Calculated properties

YCuMo₂O₈ [P1̄]
functional: DFT-HSE06
volume of the conventional unit cell: 154.3 Å³
number of atoms in the cell: 12

Bi2B9S9 [P-3m1]
functional: r2SCAN+rVV10
volume of the conventional unit cell: 1382 Å³
number of atoms in the cell: 80
volume per atom: 17.28 Å³

Ga4AlN2As3 [Imm2]
functional: DFT-PBEsol
unit cell volume (20 atoms): 344.9 Å³
volume per atom: 17.25 Å³

Be₃Zn₄S₅Se₂ [R3m]
functional: DFT-PBEsol
unit-cell volume (hexagonal axes): 750.4 Å³
number of formula units Z: 3